{"compound": "Ti₀.₂₆₇Hf₀.₇₃₃S₃", "space_group": "P2₁/m", "system": "disordered solid solution", "method": "HSE06", "calculated band gap with spin-orbit coupling [eV]": 1.68, "calculated least direct gap [eV]": 1.72, "calculated gap bowing [eV]": 0.33}
{"compound": "D019 SnTi₃", "space_group": "P6₃/mmc", "system": "+1.5% uniaxial deformation along [0001]", "method": "PBEsol", "volume [Å³ per atom]": 17}
{"compound": "Co₄Zn₄Pt", "space_group": "Cm", "method": "PET-OMat-S (machine-learned potential)", "bulk modulus [GPa]": 138}
{"compound": "(102) In₂CsSbAs surface", "space_group": "Pmmn", "method": "PBEsol", "work function [eV]": 3.7}
{"compound": "Zr₂MnNa₅F₁₅", "space_group": "Cmcm", "method": "r2SCAN+U", "quadrupole coupling size (Zr) [MHz]": 12.5, "highest NQR line (Zr) [MHz]": 3.43}
{"compound": "baddeleyite-type TiO2", "space_group": "P21/c", "system": "+4.5% shear strain between [100] and [010]", "method": "PBEsol", "lowest optical phonon at the zone centre (negative if imaginary) [cm⁻¹]": 129.6, "mean electronic relative permittivity": 7.621, "long-wavelength refractive index (mean over directions)": 2.761, "measured": "unstrained TiO2 (phase not stated): refractive index = 2.7; unstrained TiO2 (rutile, P42/mnm): electronic permittivity = 7.3 (square of refractive index)"}
{"compound": "Zn₆YCa₂", "space_group": "P6/mmm", "method": "r2SCAN", "unscreened plasma energy of free electrons [eV]": 5.21, "least unscreened plasma energy over polarisations [eV]": 4.72, "lowest plasmon [eV]": 12.18, "plasmonic quality −ε1/ε2 at 633 nm": 1.6, "sunlight absorbed by an opaque piece [%]": 26, "daylight through a 10 nm film [%]": 45}
{"compound": "AgZn2AlSe2S2", "space_group": "Fmm2", "method": "r2SCAN", "mean electronic relative permittivity": 5.863, "long-wavelength refractive index (mean over directions)": 2.421}